Simulation summary

| Formula | Space group | Functional | Result |
|---|---|---|---|
| NaFe2O2N | P21 | DFT-HSE06 | magnetic moment per formula unit 0.00 μB |
| cubic perovskite TlNiF3 | Pm-3m | Hartree-Fock | magnetic moment 0.00 μB per formula unit |
| GaZrSbO6 | P312 | DFT-r2SCAN | magnetic moment 0.00 μB/formula unit |
| high-temperature cubic Ni3Sn | - | DFT-r2SCAN | net moment 0.00 μB per formula unit |